Calculated properties

r²SCAN+rVV10 run on AcScSb in I4/mmm, element: F finished: magnitude of the volume change per added F atom = 4.0 Å³